Ca2MgSn2 (space group P4/mbm) by r2SCAN meta-GGA -> total magnetic moment per atom 0.07 μB/atom
Cu2VTe2S2 (space group Cmm2) by optB88-vdW (remark: doubtful: it includes the strain energy of another functional's geometry) -> formation energy from the elements -0.41 eV atom⁻¹
Y2Ti2Si2C (space group I4/mmm) by r2SCAN meta-GGA -> bulk resistivity times mean free path along the axis where the product is largest 37.3 ×10⁻¹⁶ Ω m², transport spin polarisation 55 %
Mg2Ge2PSb3 (space group C2) by r2SCAN meta-GGA (remark: doubtful) -> effective mass of electrons 0.11 m_e
TlRa2BiO6 (space group I4/m) by r2SCAN meta-GGA -> electron mass m* in the basal (ab) plane 0.82 m_e, electron effective mass along the c axis 0.66 m_e
Y3Rh4Zn (space group R-3m) by r2SCAN meta-GGA -> interband ε2 at 0.5 eV 64, interband ε2 at 0.75 eV 41, interband ε2 at 1 eV 40, interband ε2 at 1.25 eV 32, interband ε2 at 1.5 eV 19, interband ε2 at 2 eV 12
PbUSn2S6 (space group R3) by r²SCAN+rVV10 -> energy above the convex hull 153 meV per atom, cohesion energy 4.24 eV atom⁻¹, D_calc 5.51 g/cc, formation enthalpy with spin-orbit coupling -0.778 eV atom⁻¹
MoWTe4 (space group P-3m1), superlattice, 2/2 stacking by rVV10 -> average lattice thermal conductivity at 300 K 13.69 W m⁻¹ K⁻¹, κL (⊥ c, 300 K) 19.91 W m⁻¹ K⁻¹, isotopically pure lattice thermal conductivity κ_pure at 300 K, averaged over x, y and z 14.31 W m⁻¹ K⁻¹
cubic perovskite RbCaF3 by r2SCAN meta-GGA (remark: has imaginary modes) -> frequency of the most unstable phonon mode -54 cm^-1, maximum phonon frequency 501 cm^-1, highest zone-centre LO frequency 501 cm^-1
Mg2LaSi2 (space group P4/mmm) by HSE06 hybrid DFT (remark: doubtful: it includes the strain energy of another functional's geometry) -> formation energy from the elements -0.54 eV atom⁻¹
tetragonal perovskite KNbO3 by EV93 -> median energy of optical transitions 5.602 eV
IrVO5 (space group C2/c), neutral O vacancy, site 4e at 0 0.95 0.25, O-rich by r2SCAN meta-GGA -> formation energy before relaxation 3.58 eV
ScZrTi2N4 (space group P2/m) by r2SCAN meta-GGA -> Drude plasma energy ħΩ_p 5.94 eV, √⟨v_F²⟩ 6.24 ×10⁵ m/s, bulk resistivity × electron mean free path 9.19 ×10⁻¹⁶ Ω m², minimum plasma frequency 5.86 eV, largest principal plasma frequency 6.00 eV, product of resistivity and electron mean free path along the most favourable axis 8.98 ×10⁻¹⁶ Ω m²
Sr3In2Ga4 (space group C2/m) by r2SCAN meta-GGA -> spectral width of the hyperbolic regime 0.00 eV, mean imaginary part of the interband dielectric function from 800 to 2500 nm 16
CdZnTe2 (space group Cm) by r²SCAN with spin–orbit coupling -> 600 K thermoelectric power (TEP) without doping -675 μV K⁻¹, 900 K thermoelectric power (TEP) without doping -435 μV K⁻¹
Sr2BiScO6 (space group P2_1/c), oxygen-site vacancy, on the 4e position, fractional coordinates 0.25, 0.71, 0.04 by r²SCAN with HSE06 band edges (remark: further charges may be stable) -> zero-phonon energy for hole capture at a centre of charge +1 1.92 eV, lattice relaxation energy for hole capture by the +1 charge state 0.99 eV, mean phonon energy Eph for capture of a hole by the +1 charge state 49 meV, HR factor S, lower limit (h⁺ capture, charge state +1) 20.2, classical energy barrier for hole capture by multiphonon emission at charge +1 0.22 eV, Eem (radiative h⁺ capture, initial charge +1) 0.92 eV
Zr3Mo3B2CN3 (space group Amm2) by r2SCAN meta-GGA -> total magnetic moment per atom 0.00 μB/atom
BaHBr(001) [P4/nmm]/YOF(0001) [R-3m] by r²SCAN+rVV10 -> work of separation 0.28 J m-2, shortest nearest-neighbor distance across the interface 2.51 angstrom, potential step due to the interface dipole 0.57 eV
SrCuS2O6 (space group P-1) by r2SCAN meta-GGA -> volume per atom 13.5 Å3/atom
CeRhGe3 (space group I4mm) by r2SCAN meta-GGA -> Bader partial charge averaged over Ce sites 1.55 e, Bader partial charge averaged over Rh sites -0.93 e, Bader partial charge averaged over Ge sites -0.21 e
InMo3Se3 (space group P6_3/m) by r²SCAN with spin–orbit coupling (remark: The undoped crystal's own electrons and holes change the coefficient by 10 μV/K or more up to 10²⁰ per cm³ at 300 K, up to 10²⁰ at 600 K and up to 10²⁰ at 900 K, and the second set's often at heavier doping and lower temperature too. Those values, of which some even have their sign reversed, hang on the overlap, and on giving electrons and holes the same relaxation time. r2SCAN can close a real gap. HSE06 gives these bands no gap) -> undoped electrical conductivity over relaxation time along the a axis at 300 K 0.47 ×10¹⁸ per Ω m s, undoped electrical conductivity over relaxation time along the a axis at 600 K 0.48 ×10¹⁸ per Ω m s, undoped electrical conductivity over relaxation time along the a axis at 900 K 0.60 ×10¹⁸ per Ω m s, intrinsic σ/τ along c at 300 K 180 ×10¹⁸ per Ω m s, intrinsic σ/τ along c at 600 K 200 ×10¹⁸ per Ω m s, intrinsic σ/τ along c at 900 K 200 ×10¹⁸ per Ω m s
AgCuCdSiTe4 (space group I-4), -1% isotropic strain within the (110) plane by DFT (PBEsol) (remark: without LO-TO splitting) -> highest Γ-point phonon frequency 346 cm^-1
3R-MoS2 (space group R3m), S vacancy, site 3a at 0 0 0.42 by r²SCAN+rVV10 with HSE06 band edges -> number of unpaired electrons in the 0 charge state 0.00, number of unpaired electrons in the -1 charge state 1
Al4C2SeS (space group Pc) by r2SCAN meta-GGA -> bulk elastic modulus 114 GPa